With r2SCAN, we obtain for the (11-20) surface of LiUO3 (R3c) a surface energy γ of 1.09 J m-2. Calculations on a BiSc3Te2(100) slab (#63) with r2SCAN+rVV10 yield a surface energy γ of 0.92 J m-2. Calculations on a low-pressure Mg3BN3(10-10) slab (terminated by Mg2N over Mg2B2N4) with r2SCAN yield a surface energy γ of 1.10 J m-2. Calculations on a Ba3Ga4O9(100) slab (#2) with r2SCAN yield a surface energy γ of 0.69 J m-2. With r2SCAN, we obtain for an YbAgO2(0001) slab (#166) (terminated by a half-occupied layer of Ag over O) a surface energy γ of 1.19 J m-2. With r2SCAN, we obtain for a HoNi2B2C(112) slab (#139) (terminated by B over HoNi2C) a surface energy γ of 1.73 J m-2. With r2SCAN, we obtain for a Hf4CuSi4(112) slab (#12) (terminated by Si over HfSi) a surface energy γ of 1.87 J m-2. Calculations on a MgTiO3(100) slab (#2) (film thickness 15.1 Å) with rigid-ion Morse (force field) yield a surface energy γ of 0.79 J m-2. With r2SCAN, we obtain for a Ta3P(100) slab (#86) (terminated by TaP over Ta) a surface energy γ of 2.81 J m-2. Calculations on a Ti5ON4(001) slab (#71) with r2SCAN yield a surface energy γ of 1.83 J m-2. With r2SCAN+rVV10, we obtain for a Sr2MgBi2(150) slab (#36) a surface energy γ of 0.70 J m-2. Calculations on an Y4BiS2(012) slab (#63) with r2SCAN yield a surface energy γ of 0.92 J m-2. Calculations on the (001) surface of Co2Pt (I41/amd) (21.9 Å film) with PET-OMat-S (machine-learned potential) yield a surface energy γ of 1.96 J m-2. Calculations on the (010) surface of BaMg2(BO3)2 (P-1) (ending in O over O and MgB) with r2SCAN yield a surface energy γ of 0.60 J m-2. Calculations on a Ca2ZnO3(001) slab (#36) with r2SCAN (remark: may be polar) yield a surface energy γ of 0.77 J m-2. With r2SCAN, we obtain for the (001) surface of Nb5Ge3 (I4/mcm) a surface energy γ of 1.96 J m-2.